orthorhombic HgNiMn$_2$Se$_4$ (Pmn2$_1$); DFT (r2SCAN); conventional cell volume (Z = 2): 395.0 Å³; volume per atom: 24.69 Å³
hexagonal La$_3$CuHfS$_7$ (P6$_3$); DFT (r2SCAN) (remark: doubtful: it relaxed to a cell whose proportions differ from the given one's by over 8%); conventional cell volume (24 atoms): 576.2 Å³
tetragonal Mo$_5$WRe$_2$ (P$\bar{4}$m2); RPBE; unit cell volume: 128.2 Å³; number of formula units Z: 1
SrCaPt2Zn (Imm2); MS-PBEl; cell volume V: 224.7 Å³; number of formula units Z: 2
monoclinic Nb$_{16}$ZrV (C2/m); SevenNet-l3i5 (machine-learned potential); conventional cell volume (Z = 2): 661.6 Å³
monoclinic Ca$_3$In$_2$As$_4$ (C2/m); DFT (PBEsol); unit cell volume: 443.9 Å³; number of formula units Z: 2
triclinic MgV$_2$O$_4$ (P1); r2SCAN+U; volume of the conventional unit cell (42 atoms): 448.6 Å³
Sr4Ni3O10 (Cmce); DFT (r2SCAN); volume of the unit cell: 831.6 Å³; number of atoms in the cell: 68
orthorhombic La$_2$NiO$_3$F$_2$ (Cccm); r2SCAN+U; volume of the conventional unit cell: 425.6 Å³; number of atoms in the cell: 32
monoclinic Zr$_2$NbTe$_4$ (C2/m); r2SCAN+rVV10; cell volume V: 372.4 Å³; number of atoms in the cell: 14
trigonal NbPt$_2$S$_3$Se$_3$ (P3m1); r2SCAN+rVV10; conventional cell volume (9 atoms): 185.5 Å³
double perovskite La$_2$MgGeO$_6$; r2SCAN+rVV10; unit cell volume (hexagonal axes, 30 atoms): 348.6 Å³
trigonal Ga$_8$P$_4$As$_3$Sb (P3m1); PET-OMAD-S (machine-learned potential); volume of the conventional unit cell: 352.0 Å³; number of formula units Z: 1
triclinic Ni$_7$Co$_2$O$_{10}$ (P$\bar{1}$); r2SCAN+U; conventional cell volume: 175.9 Å³; number of atoms in the cell: 19
Zr$_2$AlC MAX phase (P6$_3$/mmc); DFT (r2SCAN); volume of the unit cell: 139.2 Å³; number of formula units Z: 2
cubic Gd$_2$O$_3$ (Ia$\bar{3}$); DFT (PBE); unit cell volume (80 atoms): 1278 Å³; volume per atom: 15.98 Å³
orthorhombic V$_5$Ir (Cmmm); r2SCAN+SOC; conventional cell volume: 158.8 Å³; number of formula units Z: 2
HgZn2S2Se (Imm2); DFT (PBEsol); cell volume (12 atoms): 264.1 Å³
orthorhombic W$_8$Ru$_6$CoNi (Cmmm); SevenNet-l3i5 (machine-learned potential); cell volume V: 469.2 Å³; number of formula units Z: 2
orthorhombic GaAlPSb (Pmm2); PW91; conventional cell volume: 100.6 Å³; number of formula units Z: 1
rhombohedral Na$_2$MgZnF$_6$ (R3); DFT (r2SCAN); volume of the unit cell (hexagonal axes, 60 atoms): 709.2 Å³; volume per atom: 11.82 Å³
Ca2BiInS5 (Cmc21); hybrid DFT (HSE06); unit cell volume (Z = 4): 849.5 Å³
tetragonal TiNb$_4$ (I4/m); DFT (r2SCAN); conventional cell volume (10 atoms): 178.2 Å³
ZnGe4S5 (I4/mmm); PET-OMat-S (machine-learned potential); cell volume (20 atoms): 399.1 Å³
hexagonal MoPt$_3$ (P6$_3$/mmc); r2SCAN+rVV10; unit-cell volume (8 atoms): 120.9 Å³; volume per atom: 15.11 Å³
Ga2O3 (Pnma); DFT (r2SCAN); unit cell volume (20 atoms): 209.6 Å³; volume per atom: 10.48 Å³
HfTi5Ga2O2 (Amm2); MACE-MPA-0 (machine-learned potential); unit cell volume: 281.2 Å³; number of formula units Z: 2; volume per atom: 14.06 Å³
Ag (R-3m); DFT (LDA); conventional cell volume (hexagonal axes, 9 atoms): 146.9 Å³
monoclinic Cd$_3$HgS$_3$Se (Pm); HSE12s; unit cell volume: 211.0 Å³; number of formula units Z: 1
monoclinic LuHf$_2$TaO$_8$ (C2); DFT (r2SCAN); unit cell volume: 555.4 Å³; number of atoms in the cell: 48
orthorhombic TaV$_2$W$_2$Mo (Amm2); DFT (PBEsol); volume of the unit cell (12 atoms): 180.4 Å³
monoclinic Ge$_6$Sn$_2$Se$_7$Te (Pm); DFT (PBEsol); volume of the unit cell: 377.2 Å³; number of atoms in the cell: 16